1. Y4PdAg (No. 216): r2SCAN reflectance at 450 nm 60 %, reflectance at 550 nm 57 %, reflectance at 633 nm 54 %, reflectance at 650 nm 55 %
2. Ti2MnGa (No. 123): r2SCAN reflectance at 450 nm 60 %, reflectance at 550 nm 57 %, reflectance at 633 nm 53 %, reflectance at 650 nm 53 %
3. PrNi2Bi2 (No. 129): r2SCAN reflectance at 450 nm 42 %, reflectance at 550 nm 52 %, reflectance at 633 nm 54 %, reflectance at 650 nm 55 %
4. SrCa3Ni (No. 31): r2SCAN+rVV10 reflectance at 450 nm 60 %, reflectance at 550 nm 66 %, reflectance at 633 nm 69 %, reflectance at 650 nm 69 %
5. Ag8Zn2Sn (P2/m): r2SCAN reflectance at 450 nm 65 %, reflectance at 550 nm 74 %, reflectance at 633 nm 75 %, reflectance at 650 nm 75 %
6. ScWB3 (No. 63): r2SCAN reflectance at 450 nm 47 %, reflectance at 550 nm 54 %, reflectance at 633 nm 52 %, reflectance at 650 nm 53 %
7. MgZrPdAg (F-43m): r2SCAN reflectance at 450 nm 40 %, reflectance at 550 nm 47 %, reflectance at 633 nm 48 %, reflectance at 650 nm 49 %
8. VRh6Ge (P4/mmm): r2SCAN reflectance at 450 nm 72 %, reflectance at 550 nm 74 %, reflectance at 633 nm 72 %, reflectance at 650 nm 73 %
9. YIrIn (No. 189): r2SCAN reflectance at 450 nm 52 %, reflectance at 550 nm 45 %, reflectance at 633 nm 48 %, reflectance at 650 nm 51 %
10. La2Ir4GeAs3 (No. 115): r2SCAN reflectance at 450 nm 43 %, reflectance at 550 nm 42 %, reflectance at 633 nm 45 %, reflectance at 650 nm 46 %
11. ScHf3Al8 (No. 160): r2SCAN reflectance at 450 nm 60 %, reflectance at 550 nm 62 %, reflectance at 633 nm 60 %, reflectance at 650 nm 60 %
12. PdAg4Au2 (No. 65): r2SCAN reflectance at 450 nm 49 %, reflectance at 550 nm 58 %, reflectance at 633 nm 68 %, reflectance at 650 nm 69 %
13. SrCaRu2Si4 (No. 6): r2SCAN reflectance at 450 nm 43 %, reflectance at 550 nm 42 %, reflectance at 633 nm 40 %, reflectance at 650 nm 40 %
14. SrNi5Zn7 (No. 44): r2SCAN reflectance at 450 nm 54 %, reflectance at 550 nm 58 %, reflectance at 633 nm 61 %, reflectance at 650 nm 61 %
15. K2Sc2Sb2O (I4/mmm): r2SCAN+rVV10 reflectance at 450 nm 35 %, reflectance at 550 nm 27 %, reflectance at 633 nm 29 %, reflectance at 650 nm 29 %
16. Sc2NiAl (No. 25): r2SCAN reflectance at 450 nm 52 %, reflectance at 550 nm 47 %, reflectance at 633 nm 45 %, reflectance at 650 nm 45 %